{"formula": "Mg2FeO4", "sg": "I4_1/amd", "xc": "r²SCAN+U", "crystallographic density Dx [g/cm^3]": 3.84, "energy above the lowest-energy combination of other phases [meV/atom]": 145, "electronic DOS g(EF) [per eV per atom]": 0.41}
{"formula": "CsAu5Te3", "sg": "P2_1/m", "xc": "r²SCAN+rVV10", "crystallographic density Dx [g/cm^3]": 8.89, "energy above the lowest-energy combination of other phases [meV/atom]": 88, "energy of cohesion [eV per atom]": 3.25}
{"formula": "BaPt2Ag3", "sg": "P6/mmm", "xc": "r2SCAN", "crystallographic density Dx [g/cm^3]": 11.19, "energy above the lowest-energy combination of other phases [meV/atom]": 116, "energy of cohesion [eV per atom]": 3.98, "electronic DOS g(EF) [per eV per atom]": 0.28}
{"formula": "TaP", "sg": "P6_3/mmc", "experimental value": "TaP (NbAs type, I41md): density 10.9 g/cm³", "xc": "r2SCAN", "crystallographic density Dx [g/cm^3]": 11.06, "mean Ta-site bond distance (CN = 6) [angstrom]": 2.528}